Calculations on tetragonal Sr4IrRu in P4/mmm with r2SCAN yield a unit-cell volume of 188.4 Å³ and a number of atoms in the cell of 6. With HSE06+D3(BJ), we obtain for orthorhombic C7H13Cl2N in P212121 a unit cell volume of 855.8 Å³ and a number of atoms in the cell of 92. Calculations on monoclinic Ga4TeSeS2 in Cm with SCAN+rVV10 yield a unit-cell volume (16 atoms) of 398.6 Å³ and a volume per atom of 24.91 Å³. Calculations on hexagonal SiC in P63/mmc with rev-vdW-DF2 yield a conventional cell volume of 58.14 Å³ and a number of formula units Z of 2.